Calculated properties

Formula & Symmetry & Functional & Result & measured \\
\hline
KCdSb & Pnma & GGA-PBE & calculated density 4.81 g/cm³; decomposition energy (negative if stable) -102 meV atom⁻¹; cohesive energy 1.85 eV/atom; density of states at the Fermi energy 0.00 per eV per atom & - \\
Co$_2$Si$_2$Tb & I4/mmm & r²SCAN & calculated density 7.64 g/cm³; decomposition energy (negative if stable) -91 meV atom⁻¹; density of states at the Fermi energy 0.44 per eV per atom & - \\
Ga$_{2}$InAs$_{2}$Sb & I$\bar{4}$m2 & r²SCAN & calculated density 5.455 g/cm³; average nearest-neighbor distance ⟨d$_{NN}$⟩ 2.547 Å; lattice parameter along the a axis 4.220 Å; c lattice constant 17.98 Å; ⟨d⟩ from the In site to its 4 NNs 2.634 Å & - \\
CsCrTe$_{2}$ & P6$_{3}$/mmc & r²SCAN & calculated density 5.56 g/cm³; decomposition energy (negative if stable) -5 meV atom⁻¹; cohesive energy 2.97 eV/atom & - \\
Li3CoO4 & P2/c & r2SCAN+U+rVV10 & calculated density 3.75 g/cm³; decomposition energy (negative if stable) 76 meV atom⁻¹ & - \\
BaPrNiO$_{4}$ & Cmmm & r²SCAN & calculated density 6.98 g/cm³; decomposition energy (negative if stable) 7 meV atom⁻¹ & - \\
KFeAs2O7 & P21 & r2SCAN+U & calculated density 3.86 g/cm³; decomposition energy (negative if stable) 19 meV atom⁻¹ & KFeAs2O7 (P-1): density = 3.799 g/cm³ (single crystal, calculated from X-ray cell, X-ray diffraction) \\
Na$_{2}$FeO$_{3}$ & C2/m & r2SCAN+U & calculated density 3.84 g/cm³; decomposition energy (negative if stable) -1 meV atom⁻¹ & - \\
Tl$_{2}$HgBr$_{4}$ & Pbam & GGA-PBEsol & calculated density 6.75 g/cm³ & - \\
Cs$_{5}$Cd$_{2}$Tl$_{10}$ & C2/m & r2SCAN+rVV10 & calculated density 7.53 g/cm³; decomposition energy (negative if stable) 8 meV atom⁻¹; cohesive energy 1.95 eV/atom; density of states at the Fermi energy 0.22 per eV per atom & - \\
Cu3Nb2O8 & P-1 & r²SCAN & calculated density 5.59 g/cm³; decomposition energy (negative if stable) 23 meV atom⁻¹; cohesive energy 5.52 eV/atom & - \\
Pb$_{2}$GeSSe$_{2}$ & Immm & GGA-PBEsol & calculated density 7.390 g/cm³; average nearest-neighbor distance ⟨d$_{NN}$⟩ 2.848 Å; lattice parameter along the a axis 4.104 Å; b 5.918 Å; c lattice constant 12.53 Å; ⟨d⟩ from the Ge site to its 6 NNs 2.852 Å & - \\